Simulation summary

IrSc6P2 in No. 189 / r2SCAN / interband ε2 (0.5 eV): 52 / interband ε2 (0.75 eV): 36 / interband ε2 (1 eV): 24 / interband ε2 (1.25 eV): 26 / interband ε2 (1.5 eV): 27 / interband ε2 (2 eV): 12
RhCoFe6 in No. 123 / r2SCAN / mean Bader basin volume (Fe): 11.3 Å³ / mean Bader basin volume (Co): 12.2 Å³ / mean Bader basin volume (Rh): 16.4 Å³